{"formula": "LaMgIn2", "sg": "P4/mmm", "xc": "r2SCAN", "remark": "metallic, and in good metals electrons carry most of the heat", "bulk over shear modulus": 1.35, "longitudinal sound speed [km/s]": 4.11, "transverse sound speed [km/s]": 2.51, "mean sound speed [km/s]": 2.77, "Debye temperature [K]": 276, "minimum lattice thermal conductivity [W/(m K)]": 0.57}
{"formula": "BaSeO4", "sg": "I41/a", "xc": "r2SCAN", "bulk over shear modulus": 2.78, "longitudinal sound speed [km/s]": 4.48, "transverse sound speed [km/s]": 2.21, "mean sound speed [km/s]": 2.48, "Debye temperature [K]": 294, "minimum lattice thermal conductivity [W/(m K)]": 0.78}
{"formula": "Ti2AsSe2", "sg": "R-3m", "xc": "r2SCAN+rVV10", "remark": "metallic, and in good metals electrons carry most of the heat", "bulk over shear modulus": 1.64, "longitudinal sound speed [km/s]": 4.13, "transverse sound speed [km/s]": 2.40, "mean sound speed [km/s]": 2.66, "Debye temperature [K]": 291, "minimum lattice thermal conductivity [W/(m K)]": 0.67}
{"formula": "La4RhIr2", "sg": "C2/m", "xc": "r2SCAN", "remark": "metallic, and in good metals electrons carry most of the heat", "bulk over shear modulus": 3.17, "longitudinal sound speed [km/s]": 3.14, "transverse sound speed [km/s]": 1.48, "mean sound speed [km/s]": 1.67, "Debye temperature [K]": 162, "minimum lattice thermal conductivity [W/(m K)]": 0.36}
{"formula": "VS", "sg": "P63/mmc", "xc": "r2SCAN", "bulk over shear modulus": 1.47, "longitudinal sound speed [km/s]": 6.49, "transverse sound speed [km/s]": 3.88, "mean sound speed [km/s]": 4.30, "Debye temperature [K]": 511, "minimum lattice thermal conductivity [W/(m K)]": 1.3}
{"formula": "TiMnRuAl", "sg": "F-43m", "xc": "r2SCAN", "remark": "metallic, and in good metals electrons carry most of the heat", "bulk over shear modulus": 2.18, "longitudinal sound speed [km/s]": 5.63, "transverse sound speed [km/s]": 3.00, "mean sound speed [km/s]": 3.35, "Debye temperature [K]": 414, "minimum lattice thermal conductivity [W/(m K)]": 1.1}
{"formula": "Ca4Bi2O9", "sg": "P-3c1", "xc": "r2SCAN", "bulk over shear modulus": 2.19, "longitudinal sound speed [km/s]": 5.66, "transverse sound speed [km/s]": 3.02, "mean sound speed [km/s]": 3.37, "Debye temperature [K]": 412, "minimum lattice thermal conductivity [W/(m K)]": 1.1}
{"formula": "Sr4OBr6", "sg": "P63mc", "xc": "r2SCAN+rVV10", "bulk over shear modulus": 2.31, "longitudinal sound speed [km/s]": 3.56, "transverse sound speed [km/s]": 1.87, "mean sound speed [km/s]": 2.09, "Debye temperature [K]": 203, "minimum lattice thermal conductivity [W/(m K)]": 0.43}